At the r2SCAN level, α-SrCN2 (Pnma) shows an isochoric specific heat at 298 K of 0.546 J/(g K).

According to r2SCAN+U, BaMo$_{3}$(BO$_{3}$)$_{4}$ (C2) has an isochoric specific heat at 298 K of 0.483 J/(g K).

At the r2SCAN+rVV10 level, β-MgCl2 (P-3m1) shows an isochoric specific heat at 298 K of 0.718 J/(g K).

According to r2SCAN, Hg$_{3}$(AsO$_{4}$)Br (P2$_{1}$3) has an isochoric specific heat at 298 K of 0.229 J/(g K).

According to r2SCAN, lanthanum yttrium sulfide (Pnma) has an isochoric specific heat at 298 K of 0.358 J/(g K).

According to r2SCAN, ordered ZnSe$_{0.5}$S$_{0.5}$ (P$\bar{4}$m2) has an isochoric specific heat at 298 K of 0.382 J/(g K).

According to r2SCAN+rVV10, As$_{2}$Se$_{2}$S (C2/m) has an isochoric specific heat at 298 K of 0.347 J/(g K).

According to r2SCAN+rVV10, ordered Hg$_{0.25}$Cd$_{0.75}$S (Pmn2$_{1}$) has an isochoric specific heat at 298 K of 0.278 J/(g K).